{"formula": "NiPdCu4", "sg": "P4/mmm", "xc": "DFT-r2SCAN", "conventional cell volume [Å³]": 71.10, "number of formula units Z": 1}
{"formula": "Ni3PtCo2Fe4", "sg": "Amm2", "xc": "PET-OMat-S (machine-learned potential)", "volume of the conventional unit cell [Å³]": 233.9, "number of formula units Z": 2, "volume per atom [Å³]": 11.69}
{"formula": "AuPt8La3", "sg": "R3m", "xc": "DFT-r2SCAN", "cell volume (hexagonal axes, 36 atoms) [Å³]": 697.0, "volume per atom [Å³]": 19.36}
{"formula": "GaPd3Ba", "sg": "Cm", "xc": "DFT-r2SCAN", "unit cell volume [Å³]": 411.0, "number of atoms in the cell": 20}
{"formula": "CuNaCl2", "sg": "R-3m", "xc": "r²SCAN+rVV10", "cell volume V (hexagonal axes) [Å³]": 299.2, "number of atoms in the cell": 12, "volume per atom [Å³]": 24.93}
{"formula": "Bi2(SO4)3", "sg": "R-3", "xc": "DFT-r2SCAN", "cell volume V (hexagonal axes, Z = 6) [Å³]": 1727}
{"formula": "Zn3Ge2", "sg": "P4/mbm", "xc": "PET-OMat-S (machine-learned potential)", "unit-cell volume (10 atoms) [Å³]": 186.2}
{"formula": "Pb3S2Se", "sg": "P-3m1", "xc": "DFT (LDA)", "volume of the unit cell [Å³]": 157.9, "number of atoms in the cell": 6}
{"formula": "4H-Ge", "sg": "P63/mmc", "xc": "GFN1-xTB (tight binding)", "unit-cell volume [Å³]": 194.8, "number of atoms in the cell": 8}
{"formula": "LuCuO3", "sg": "Pnma", "xc": "r²SCAN+U", "cell volume V [Å³]": 209.2, "number of atoms in the cell": 20, "volume per atom [Å³]": 10.46}
{"formula": "Ni7Ru3", "sg": "C2/m", "xc": "DFT-r2SCAN", "unit-cell volume (Z = 2) [Å³]": 234.6}
{"formula": "Ga2GeTe3", "sg": "R3m", "xc": "optB86b-vdW", "unit-cell volume (hexagonal axes, Z = 3) [Å³]": 544.5, "volume per atom [Å³]": 30.25}
{"formula": "Bi2Sr", "sg": "P21/m", "xc": "r²SCAN+rVV10", "unit cell volume [Å³]": 202.9, "number of formula units Z": 2}
{"formula": "Cu2Na4I5Cl", "sg": "C2/m", "xc": "SevenNet-l3i5 (machine-learned potential)", "volume of the conventional unit cell [Å³]": 710.2, "number of formula units Z": 2}
{"formula": "Bi2Sb2Te3Se3", "sg": "R3m", "xc": "r²SCAN+rVV10", "unit cell volume (hexagonal axes) [Å³]": 933.9, "number of formula units Z": 3}
{"formula": "TaAlTiNaO6", "sg": "R3", "xc": "PBEsol0", "volume of the conventional unit cell (hexagonal axes) [Å³]": 339.1, "number of atoms in the cell": 30}
{"formula": "C10H10O4S2", "sg": "P-1", "xc": "rVV10", "unit-cell volume (Z = 1) [Å³]": 255.2, "volume per atom [Å³]": 9.816}
{"formula": "T′-lanthanum copper oxide", "xc": "DFT-r2SCAN", "volume of the unit cell [Å³]": 200.8, "number of formula units Z": 2}
{"formula": "Co2Pt7", "sg": "Fmmm", "xc": "EAM (force field)", "volume of the unit cell (36 atoms) [Å³]": 507.0}
{"formula": "HgCd5Se3Te3", "sg": "P3m1", "xc": "SevenNet-l3i5 (machine-learned potential)", "volume of the conventional unit cell (Z = 1) [Å³]": 400.0}
{"formula": "BiF3 (bismuth(III) fluoride)", "sg": "Pm-3m", "xc": "PET-MAD-S 1.6 (machine-learned potential)", "cell volume [Å³]": 93.28, "number of atoms in the cell": 4}
{"formula": "Sn3Ga2La4Ge3", "sg": "C2", "xc": "DFT-r2SCAN", "unit cell volume (24 atoms) [Å³]": 632.3, "volume per atom [Å³]": 26.35}
{"formula": "GaIn2S3", "sg": "Immm", "xc": "DFT-PBE", "unit cell volume (12 atoms) [Å³]": 262.8}
{"formula": "Rh2Y7Se2", "sg": "Imm2", "xc": "DFT-r2SCAN", "unit cell volume (22 atoms) [Å³]": 553.1}